Q: What does DFT (PBEsol) give for Ta4Ni [I4/m]?
A: The V/N is 16.4 A^3/atom.

Q: What does r²SCAN+U give for CaCr2O4 [Pnma] (at 300 K)?
A: The frequency below which phonons contribute 50% of κL is 115 cm⁻¹ and the frequency below which phonons contribute 90% of κL is 261 cm⁻¹.

Q: What does r²SCAN+U shifted to the HSE06 gap give for K2NaNiF6 [I4/mmm]?
A: The static index of refraction (electronic only) is 1.50, the electronic contribution to the dielectric constant is 2.26, the 589 nm refractive index is 1.53, the optical anisotropy Δn in the long-wavelength limit is 0.058, the birefringence at a wavelength of 589 nm is 0.064 and the Abbe's number is 26.

Task: estimate the CHGNet 0.3.0 (machine-learned potential) result for La2FeZnO6 [R-3] (at 5 GPa) (remark: without LO-TO splitting).
Answer: top zone-centre optical mode 645 cm⁻¹

Q: What does DFT (r2SCAN) give for TiGaSn [Fddd] (remark: the magnetic order is undecided)?
A: The largest site-resolved magnetic moment is 0.60 μB, the saturation magnetic polarisation Js is 0.15 T, the abs((N_↑ − N_↓)/(N_↑ + N_↓)) at EF is 28 % and the energy of the lowest non-ferromagnetic order relative to the ferromagnetic state is 1 meV per magnetic atom.

Task: estimate the r²SCAN+rVV10 result for Mo (110) bonded to CeO2 (110) (fluorite structure) (remark: this method failed a lab check: a work of adhesion's change between two substrates).
Answer: ideal work of separation 2.37 J/m², adhesion energy Wad (capped at twice the metal's surface energy) 2.37 J/m² and wetting angle 107 °

Q: What does DFT (LDA) give for CaMgSi [P4/nmm] (remark: without LO-TO splitting)?
A: The top zone-centre optical mode is 319 cm⁻¹.

Q: What does r²SCAN+rVV10 give for Ba2C2I [P-1]?
A: The second-order elastic constant C45 is -2.3 GPa, the second-order elastic constant C46 is -2.9 GPa and the second-order elastic constant C56 is 11.0 GPa.

Q: What does r²SCAN+U give for SrTi4O8 [C2/m]?
A: The electron effective mass mn* (density of states) is 4.6 m_0, the electron effective density of states (Nc) at 300 K is 2.5e+20 cm⁻³, the energy difference from the first conduction band to the next with the same spin is 0.01 eV, the hole effective mass is 3.8 m_0, the valence-band density-of-states effective mass is 4.6 m_0 and the valence-band effective DOS at 300 K is 2.4e+20 cm⁻³.

Task: estimate the DFT (r2SCAN) result for ScMgIrCu [F-43m].
Answer: real part ε1 of the complex permittivity for 633 nm light -8.5 and ε″(633 nm) 10

Q: What does r²SCAN + spin-orbit coupling give for AgGeSiP3 [Cm] (remark: The undoped crystal's own electrons and holes change the coefficient by 10 μV/K or more up to 10²⁰ per cm³ at 300 K, up to 10²⁰ at 600 K and up to 10²⁰ at 900 K, and the second set's often at heavier doping and lower temperature too. Those values, of which some even have their sign reversed, hang on the overlap, and on giving electrons and holes the same relaxation time. r2SCAN can close a real gap. HSE06 gives these bands a gap of 0.31 eV)?
A: The undoped σ/τ along the least conducting axis at 300 K is 1.2 ×10¹⁸ per Ω m s, the undoped σ/τ along the least conducting axis at 600 K is 2.2 ×10¹⁸ per Ω m s and the undoped σ/τ along the least conducting axis at 900 K is 3.8 ×10¹⁸ per Ω m s.

Task: estimate the DFT (LDA) result for a freestanding sheet of ScSbSe3 (+1.6% in-plane biaxial strain) (remark: without LO-TO splitting).
Answer: top zone-centre optical mode 271 cm⁻¹

Q: What does DFT (r2SCAN) give for Mn4GaAl3 [Pmmm]?
A: The closest Mn–Al contact distance is 2.66 Å and the closest Mn–Ga contact distance is 2.66 Å.

Q: What does r²SCAN+U+rVV10 give for CdMn3Br8 [R-3m] (at T = 300 K)?
A: The κ-weighted median phonon group velocity for transport along the most conductive direction is 1.5 km/s and the median phonon scattering time for heat-carrying modes in the direction of best heat conduction is 9.6 ps.

Q: What does hybrid DFT (HSE06) give for In7Te10 [R32]?
A: The intrinsic Seebeck coefficient at 900 K with DOS scattering is -877 uV/K.

Task: estimate the r²SCAN+rVV10 result for Y3TaO7 (100) [C222_1] with an InGaAs2 (100) [P-4m2] [zincblende (110)] overlayer.
Answer: ideal work of separation 0.90 J/m², shortest nearest-neighbour distance across the interface 2.19 Å and interface dipole potential step ΔV 1.94 eV

Q: What does PET-MAD-S 1.6 (machine-learned potential) give for B6P2AsSb3 [P3m1] (biaxial ε∥ = -2.4%, (10-10) plane)?
A: The minimum optical phonon frequency ω_min at the Γ point (imaginary modes negative) is 64.85 cm⁻¹.

Q: What does DFT (PBEsol) give for HfZrGa2 [C2] (biaxial ε∥ = -3%, (100) plane)?
A: The V/N is 17.6 A^3/atom.

Task: estimate the r²SCAN+rVV10 result for CsK2Na3Br6 [C2/m].
Answer: average QTAIM charge of Cs 0.80 e, average QTAIM charge of K 0.84 e, average QTAIM charge of Na 0.88 e and average QTAIM charge of Br -0.85 e

Q: What does DFT (r2SCAN) give for K3ScF6 [P2_1/c]?
A: The V/N is 17.2 A^3/atom.

Q: What does DFT (r2SCAN) give for SrCuAl2Si [I4mm]?
A: The mean Bader atomic volume of strontium is 17.8 Å^3, the mean Bader atomic volume of copper is 24.3 Å^3, the mean Bader atomic volume of aluminum is 11.6 Å^3 and the mean Bader atomic volume of silicon is 29.8 Å^3.

Q: What does DFT (r2SCAN) give for CsSbTeO6 [P312]?
A: The mean Bader atomic volume of cesium is 37.2 Å^3, the mean Bader atomic volume of antimony is 9.3 Å^3, the mean Bader atomic volume of tellurium is 8.8 Å^3 and the mean Bader atomic volume of oxygen is 16.3 Å^3.

Q: What does r²SCAN+U give for a disordered solid solution of Ti0.125V0.875O2 [Pmma] (remark: The cell didn't keep the structure that is given, since the atoms of one kind of site moved 0.17 Å together, so its values are those of a distorted form)?
A: The E_form is -2.56 eV atom⁻¹.

Task: estimate the DFT (r2SCAN) result for the AgCoS2 (01-15) surface [R-3m] (terminated by half a plane of Ag over S).
Answer: change in distance of the outermost Ag atoms from the slab midplane on relaxation -0.89 Å

Q: What does r²SCAN + spin-orbit coupling give for AgZn2InTe4 [I-42m] (remark: The undoped crystal's own electrons and holes change the coefficient by 10 μV/K or more up to 10¹⁸ per cm³ at 900 K, and the second set's often at heavier doping and lower temperature too. Those values hang on the gap, and on giving electrons and holes the same relaxation time. r2SCAN usually makes a gap too narrow. HSE06 gives these bands a gap of 1.28 eV)?
A: The σ/τ (undoped, 600 K) is 0.00054 ×10¹⁸ per Ω m s and the σ/τ (undoped, 900 K) is 0.017 ×10¹⁸ per Ω m s.

Q: What does DFT (r2SCAN) give for orthorhombic MgB12C2 (at T = 600 K)?
A: The lattice thermal conductivity along the a axis is 22 W/(m·K), the phonon thermal conductivity along b is 11 W/(m·K) and the LTC along the c-axis is 19 W/(m·K).

Q: What does DFT (r2SCAN) give for ScMg2ZrAg2Au2 [P-4m2]?
A: The number of 3d electrons per scandium atom in filled states is 2.0, the mean energy of the filled scandium 3d states measured from the Fermi level is -1.98 eV, the number of 4d electrons per zirconium atom in filled states is 3.4, the mean energy of the filled zirconium 4d states measured from the Fermi level is -2.16 eV, the number of 4d electrons per silver atom in filled states is 9.8 and the mean energy of the filled silver 4d states measured from the Fermi level is -5.34 eV.

Task: estimate the r²SCAN+rVV10 result for Ba2PdF6 (100) [Cmce] with an Al (100) [Fm-3m] overlayer.
Answer: shortest nearest-neighbour distance across the interface 1.79 Å and interface dipole potential step ΔV -0.830 eV

Task: estimate the DFT (r2SCAN) result for Ti3O [P312].
Answer: B0 166 GPa

Task: estimate the DFT (r2SCAN) result for Zr2NiPdAu2In2 [P-4m2].
Answer: mean imaginary part of the interband dielectric function from 800 to 2500 nm 24

Task: estimate the DFT (r2SCAN) result for Hf2CuGe2 [C2/m].
Answer: interband part of Im ε(ω) at a photon energy of 3 eV 16 and interband part of Im ε(ω) at a photon energy of 5 eV 11

Task: estimate the DFT (r2SCAN) result for BaGdO3 [R-3c].
Answer: logarithmic volume derivative of the magnetic moment 0.24 and bulk modulus 103 GPa